Computed values

r²SCAN+rVV10 predicts that trigonal tin(IV) oxide (SnO2) (space group P-31m) has a unit cell volume of 105.9 Å³, a number of atoms in the cell of 9 and a volume per atom of 11.77 Å³.

DFT-LDA predicts that hexagonal molybdenum niobium sulfide MoNbS4 (space group P-6m2) has a unit cell volume (Z = 1) of 105.3 Å³.

r2SCAN meta-GGA gives orthorhombic SiB2O5 (space group Pbam) a cell volume V (Z = 2) of 121.4 Å³ and a volume per atom of 7.590 Å³.

BLYP gives CuPt-ordered Ga2SbAs (space group R3m) a volume of the unit cell (hexagonal axes, 12 atoms) of 348.4 Å³.

MACE-MPA-0 (machine-learned potential) predicts that monoclinic TiSnTe2Se2 (space group C2) has a volume of the conventional unit cell (Z = 2) of 423.5 Å³.

r²SCAN+rVV10 gives orthorhombic scandium sesquitelluride (Sc2Te3) (space group Immm) a conventional cell volume (10 atoms) of 299.9 Å³.

DFT-LDA predicts that cubic In4P3N (space group P-43m) has a volume of the unit cell (Z = 1) of 177.4 Å³.

optB86b-vdW predicts that dolerophanite (copper(II) oxysulfate) has a volume of the unit cell of 385.0 Å³, a number of formula units Z of 4 and a volume per atom of 12.03 Å³.

CAM-B3LYP gives monoclinic gallium aluminum antimonide Ga3Al2Sb5 (space group C2) a unit cell volume of 579.4 Å³, a number of formula units Z of 2 and a volume per atom of 28.97 Å³.

PBE+D3(BJ) gives tetragonal copper tin oxide CuSnO2 (space group P4mm) a unit cell volume (Z = 1) of 62.22 Å³.

r²SCAN+U gives K2SrU2O7 (space group I4/mmm) a volume of the conventional unit cell (Z = 2) of 415.4 Å³ and a volume per atom of 17.31 Å³.

r²SCAN+U predicts that triclinic MnAm(SeO3)2Cl (space group P-1) has a unit cell volume (Z = 2) of 356.0 Å³.